First-principles data

## K4ZrSe4 [P-43m]
r²SCAN results
volume of the conventional unit cell: 308.0 Å³
number of atoms in the cell: 9
volume per atom: 34.22 Å³

## CaZrNi2Sb2 [I-42d]
GGA-PBE results
volume of the conventional unit cell (24 atoms): 491.3 Å³
volume per atom: 20.47 Å³

## CaMgZnAl [F-43m]
r²SCAN results
volume of the conventional unit cell: 337.6 Å³
number of formula units Z: 4

## Sc4InSeS2 [P2/m]
GGA-PBEsol results
volume of the conventional unit cell: 154.1 Å³
number of formula units Z: 1
volume per atom: 19.27 Å³

## CsFeBP3O11 [Pnma]
r2SCAN+U results
volume of the conventional unit cell: 938.4 Å³
number of atoms in the cell: 68
volume per atom: 13.80 Å³

## HgP2 [P43212]
GGA-PBEsol results
volume of the conventional unit cell (Z = 8): 540.8 Å³
volume per atom: 22.53 Å³

## zirconium tin carbide MAX phase
optB86b-vdW results
volume of the conventional unit cell (8 atoms): 143.0 Å³
volume per atom: 17.87 Å³

## ZrNbMo2Si4 [Pmmm]
PET-OMat-S (machine-learned potential) results
volume of the conventional unit cell (Z = 1): 126.8 Å³

## CsAuTe2Se [C2/c]
r2SCAN+rVV10 results
volume of the conventional unit cell: 713.0 Å³
number of atoms in the cell: 20

## Ni5Co2Sn [I4/mmm]
HSE03 results
remark: doubtful
volume of the conventional unit cell (16 atoms): 192.4 Å³

## YGa2 [P6/mmm]
GGA-PBE results
volume of the conventional unit cell: 63.42 Å³
number of formula units Z: 1

## Th2PAsO [P2/m]
SevenNet-l3i5 (machine-learned potential) results
volume of the conventional unit cell (10 atoms): 234.8 Å³

## Sr2GeS3 [C2/c]
r²SCAN results
volume of the conventional unit cell: 620.3 Å³
number of atoms in the cell: 24
volume per atom: 25.85 Å³

## VFeGa [I4mm]
r²SCAN results
volume of the conventional unit cell: 77.58 Å³
number of formula units Z: 2

## Pt2SO [Fmmm]
PET-OMAD-S (machine-learned potential) results
volume of the conventional unit cell (Z = 8): 485.6 Å³
volume per atom: 15.17 Å³

## SiGe2N4 [Imma]
LDA results
volume of the conventional unit cell: 254.5 Å³
number of formula units Z: 4

## Ca3Ni20Ge6 [Fm-3m]
r²SCAN results
volume of the conventional unit cell (116 atoms): 1537 Å³

## GdYO2Se [P3m1]
r²SCAN results
volume of the conventional unit cell (5 atoms): 88.35 Å³
volume per atom: 17.67 Å³

## Ga4Ge2TeSe [I-4]
HSEsol+SOC results
volume of the conventional unit cell: 393.0 Å³
number of formula units Z: 2

## Mg2In3Bi4 [C2/m]
r2SCAN+rVV10 results
volume of the conventional unit cell (18 atoms): 517.3 Å³
volume per atom: 28.74 Å³

## Cs2PdH4 [P42/mnm]
mBEEF results
volume of the conventional unit cell (Z = 2): 362.2 Å³
volume per atom: 25.87 Å³

## Mg2Al2Se3Te2 [P-3m1]
r2SCAN+D3(BJ) results
volume of the conventional unit cell (Z = 1): 232.1 Å³

## MgHg4O5 [I4/m]
GGA-PBEsol results
volume of the conventional unit cell: 270.7 Å³
number of formula units Z: 2

## alpha-quartz germanium(IV) oxide
PET-OMat-S+D3(BJ) (machine-learned potential) results
volume of the conventional unit cell: 123.4 Å³
number of formula units Z: 3

## Mo4GaSe8 [F-43m]
GGA-PBEsol results
volume of the conventional unit cell: 1036 Å³
number of atoms in the cell: 52
volume per atom: 19.93 Å³

## CsTeSe3 [P21/c]
r2SCAN+rVV10 results
volume of the conventional unit cell: 671.0 Å³
number of formula units Z: 4

## InAlSb2 [I-42d]
r2SCAN+rVV10 results
volume of the conventional unit cell: 507.2 Å³
number of formula units Z: 4

## Ca3Pd4As4 [Pmmm]
r²SCAN results
volume of the conventional unit cell: 220.6 Å³
number of atoms in the cell: 11

## rock-salt sodium fluoride [Fm-3m]
vdW-DF-cx results
volume of the conventional unit cell: 104.6 Å³
number of formula units Z: 4
volume per atom: 13.08 Å³

## CdZrNi2In [Cmmm]
LDA results
volume of the conventional unit cell: 322.6 Å³
number of atoms in the cell: 20

## NaSbO2F2 [P21/c]
r²SCAN results
volume of the conventional unit cell (Z = 4): 302.9 Å³

## Zn5SnSe4Te2 [Pmm2]
r²SCAN results
volume of the conventional unit cell: 267.3 Å³
number of formula units Z: 1
volume per atom: 22.28 Å³